## RuBa39O40 (space group P4/m)
r2SCAN meta-GGA results
net magnetic moment: 0.00 μB/formula unit

## Pd4P (space group I422)
r2SCAN meta-GGA results
net magnetic moment: 0.00 μB/formula unit

## Bi2CoFeO6 (space group I4mm)
PBE+U results
net magnetic moment: 0.00 μB/formula unit

## Ir4CeSrGe4 (space group P4/mmm)
r2SCAN meta-GGA results
remark: the magnetic order is undecided
net magnetic moment: 0.00 μB/formula unit

## Nb12Ba4O19 (space group Cmmm)
r2SCAN meta-GGA results
net magnetic moment: 0.00 μB/formula unit

## NiCs2P2 (space group Cmcm)
DFT (PBE) results
net magnetic moment: 0.00 μB/formula unit

## Ni3PdCo2Fe2 (space group Pmm2)
r2SCAN meta-GGA results
remark: another spin order may be lower
net magnetic moment: 12.03 μB/formula unit

## Nd2S2Te (space group P-3m1)
HSEsol results
remark: other calculations of this phase find no net moment
net magnetic moment: 6.0 μB/formula unit

## Pd3Pt3Sn2Ge (space group P-62m)
r2SCAN meta-GGA results
net magnetic moment: 0.00 μB/formula unit

## LaEr2In (space group P4/mmm)
r2SCAN+SOC results
remark: another spin order may be lower
net magnetic moment: 5.91 μB/formula unit

## AgCdGaTe3 (space group Cm)
r2SCAN+rVV10 results
net magnetic moment: 0.00 μB/formula unit

## La2CF (space group I41/amd)
r2SCAN meta-GGA results
net magnetic moment: 0.00 μB/formula unit